DFT results

Q: What does r2SCAN give for Cl1 F1 Na2 [P4/nmm]?
A: The energy above the convex hull is 51 meV per atom, the cohesive energy (E_coh) is 3.56 eV atom⁻¹ and the D_calc is 2.31 g cm⁻³.

Q: What does r²SCAN+rVV10 give for Cd1 Cl6 Ho1 Na1 [P-31c] (remark: 4f levels left out)?
A: The energy above the convex hull is 6 meV per atom and the D_calc is 3.65 g cm⁻³.

Task: estimate the r²SCAN+U result for Cl8 Li2 Sn1 U1 [P-1].
Answer: energy above the convex hull 36 meV per atom and D_calc 3.19 g cm⁻³

Task: estimate the r²SCAN+U+rVV10 result for I6 Na1 Rb1 V1 [P312].
Answer: energy above the convex hull 165 meV per atom, D_calc 4.02 g cm⁻³ and ΔHf (incl. SOC) -0.816 eV atom⁻¹

Task: estimate the r²SCAN+rVV10 result for Ag1 Cl8 Hg2 K1 [P-1].
Answer: energy above the convex hull 54 meV per atom, cohesive energy (E_coh) 2.28 eV atom⁻¹, D_calc 4.06 g cm⁻³ and ΔHf (incl. SOC) -0.936 eV atom⁻¹

Task: estimate the r²SCAN+rVV10 result for BaBAsS4 [Pnma].
Answer: energy above the convex hull 0.0 meV per atom, cohesive energy (E_coh) 4.45 eV atom⁻¹ and D_calc 3.39 g cm⁻³

Q: What does r²SCAN+rVV10 give for Ce3 Rb4 S8 Sc1 [R-3m]?
A: The energy above the convex hull is 24 meV per atom, the cohesive energy (E_coh) is 4.90 eV atom⁻¹ and the D_calc is 3.91 g cm⁻³.

Q: What does r²SCAN+U give for Bi2 Mn1 O6 Tl1 [P1]?
A: The energy above the convex hull is 78 meV per atom, the D_calc is 9.01 g cm⁻³ and the ΔHf (incl. SOC) is -1.256 eV atom⁻¹.

Task: estimate the r²SCAN+U result for Cu2 O7 V2 [C2/c].
Answer: energy above the convex hull 64 meV per atom and D_calc 4.28 g cm⁻³
Measurements on Cu2 O7 V2 (C2/c) find a density of 3.869 g/cm³ (β (ziesite), calculated from X-ray cell).

Task: estimate the r²SCAN+rVV10 result for Ag2 As1 Cs4 P1 [Amm2].
Answer: energy above the convex hull 0.0 meV per atom, cohesive energy (E_coh) 2.47 eV atom⁻¹ and D_calc 5.11 g cm⁻³

Task: estimate the r²SCAN+U result for Br1 O2 Pu1 Sr1 [P21/m].
Answer: energy above the convex hull 46 meV per atom and D_calc 6.39 g cm⁻³

Task: estimate the r²SCAN+rVV10 result for Br2 I2 K2 Mg1 [C2/m].
Answer: energy above the convex hull 65 meV per atom, cohesive energy (E_coh) 3.00 eV atom⁻¹, D_calc 3.49 g cm⁻³ and ΔHf (incl. SOC) -1.626 eV atom⁻¹

Task: estimate the r2SCAN result for Cd1 Cl2 O2 Pb1 Sr1 [Cm].
Answer: energy above the convex hull 15 meV per atom, cohesive energy (E_coh) 3.93 eV atom⁻¹, D_calc 5.59 g cm⁻³ and ΔHf (incl. SOC) -1.894 eV atom⁻¹

Q: What does r2SCAN give for Ge1 S5 Sr2 Zr1 [Cmc21]?
A: The energy above the convex hull is 121 meV per atom, the cohesive energy (E_coh) is 4.78 eV atom⁻¹ and the D_calc is 3.74 g cm⁻³.

Task: estimate the r2SCAN result for F8 K2 Pu1 Sr1 [I-4m2].
Answer: energy above the convex hull 9 meV per atom, cohesive energy (E_coh) 4.90 eV atom⁻¹, D_calc 4.76 g cm⁻³ and ΔHf (incl. SOC) -3.746 eV atom⁻¹

Task: estimate the r²SCAN+rVV10 result for Ba1 Cl6 Li1 Tm1 [P-31c] (remark: 4f levels left out).
Answer: energy above the convex hull 36 meV per atom and D_calc 3.44 g cm⁻³